First-principles data

According to the study of a defect (r2SCAN+rVV10, against HSE06's band edges, with one trapped carrier's self-interaction removed), a substitutional Si impurity at the P site (Si(P)) in CuPN₂ (I-42d, #122) has a defect's formation energy in mid-gap, under the growth that favours it of 0.28 eV.
According to the study of a defect (r2SCAN, against HSE06's band edges), antisite Sn on the P sublattice (Sn(P)) in chalcopyrite BeSnP₂ has a defect's formation energy in mid-gap, under the growth that favours it of 1.73 eV.
At the the study of a defect (r2SCAN, against HSE06's band edges) level, Zn on Se's site in Bi3(Se2O5)(SeO3)3F (P21) shows a defect's formation energy in mid-gap, under the growth that favours it of 2.29 eV.
According to the study of a defect (r2SCAN, against HSE06's band edges, with one trapped carrier's self-interaction removed), interstitial Li (Liᵢ) in zinc orthotitanate (Imma, #74) has a defect's formation energy in mid-gap, under the growth that favours it of 0.35 eV and an interstitial's formation energy in mid-gap, from its element of -1.72 eV.
At the the study of a defect (r2SCAN, against HSE06's band edges, with one trapped carrier's self-interaction removed) level, a substitutional Ca impurity at the Zr site (Ca(Zr)) in Zr₃TiO₈ (I-42m, #121) shows a defect's formation energy in mid-gap, under the growth that favours it of 0.50 eV.
At the the study of a defect (r2SCAN+rVV10, against HSE06's band edges) level, a substitutional Co impurity at the Ga site (Co(Ga)) in Ga₇Te₁₀ (R32, #155) shows a defect's formation energy in mid-gap, under the growth that favours it of 0.54 eV.
According to the study of a defect (r2SCAN, against HSE06's band edges), interstitial S (Sᵢ) in AgGeSiP₃ (Cm, #8) has a defect's formation energy in mid-gap, under the growth that favours it of 2.31 eV and an interstitial's formation energy in mid-gap, from its element of 1.34 eV.
At the the study of a defect (r2SCAN+rVV10, against HSE06's band edges) level, interstitial H (Hᵢ) in K₃Na₂In₄I₉ (Immm, #71) shows a defect's formation energy in mid-gap, under the growth that favours it of 1.67 eV.
According to the study of a defect (r2SCAN+rVV10, against HSE06's band edges), As on Se's site in BiW2Se4Br3 (P312) has a defect's formation energy in mid-gap, under the growth that favours it of 0.42 eV.
According to the study of a defect (r2SCAN, against HSE06's band edges), Cl on O's site in YSc2SbO7 (Cmcm) has a defect's formation energy in mid-gap, under the growth that favours it of 2.78 eV.
At the the study of a defect (r2SCAN, against HSE06's band edges) level, interstitial Cl (Clᵢ) in FeGeSi₃₀ (P1, #1) shows a defect's formation energy in mid-gap, under the growth that favours it of 2.99 eV and an interstitial's formation energy in mid-gap, from its element of 1.19 eV.
According to the study of a defect (r2SCAN, against HSE06's band edges), Ni on Si's site in diamond cubic Si (Fd-3m) has a defect's formation energy in mid-gap, under the growth that favours it of 2.65 eV.